Simulation summary

DFT-PBEsol predicts that a neutral Zn-on-In antisite in YZnIn2 in P4/mmm (32-atom cell) has a density of states within about 0.4 eV of the Fermi level of 0.397 states/eV per atom. r2SCAN+D3(BJ)+SOC gives Zn2Au8ScHf in P-1 a density of states within about 0.4 eV of the Fermi level of 0.329 states/eV per atom. DFT-PBEsol predicts that antiperovskite PtCr3N (remark: not the ground state; doubtful) has a density of states within about 0.4 eV of the Fermi level of 1.246 states/eV per atom. SOGGA predicts that Co3Mo2Nb2 in P3m1 (remark: doubtful) has a density of states within about 0.4 eV of the Fermi level of 1.014 states/eV per atom and an energy of mixing from Mo4Co3 and Nb4Co3 in the P6/mmm structure of -19.58 meV/atom. DFT (r2SCAN) gives Y5S7 in C2/m a density of states within about 0.4 eV of the Fermi level of 0.166 states/eV per atom. DFT (LDA) predicts that vanadium-site Fe (Fe_V) in MAX-phase GaV2C (Fe doping level: 25%) has a density of states within about 0.4 eV of the Fermi level of 0.721 states/eV per atom, a net spin moment of the cell of 0.000 μB and a largest spin moment on one atom of 0.000 μB. DFT-PBEsol gives In5C3P in P63mc a density of states within about 0.4 eV of the Fermi level of 0.100 states/eV per atom. DFT-PBEsol gives Ta substituting for Zr in Zr2PdAl in P4/mmm (1 in 16) a density of states within about 0.4 eV of the Fermi level of 0.713 states/eV per atom.